Simulation summary

Compound & Space group & Method & States at the Fermi level [per eV per atom] \\
\hline
Li3Cr2UTe6 & C2/m & r²SCAN+rVV10 & 0.085 \\
Ni4PdPt4 & I4/mmm & DFT-r2SCAN & 1.20 \\
CuYSi2 & P2_1/m, no. 11 & DFT-r2SCAN & 0.16 \\
Bi3Zr & Cmcm, no. 63 & r²SCAN+rVV10 & 0.44 \\